Computed values

[DFT (PBEsol)] trigonal CoCl₂ (space group P3̄m1, no. 164) (remark: other calculations of this phase find no net moment): total magnetic moment = 3.0 μB per formula unit
[r2SCAN meta-GGA] hexagonal TiCuGa (space group P6₃/mmc, no. 194): total magnetic moment = 0.00 μB per formula unit